Calculated properties

RPA@r²SCAN predicts that NiAuS2 [P6_3/mmc] has a total energy with respect to the C2/c structure of -15.75 meV/atom.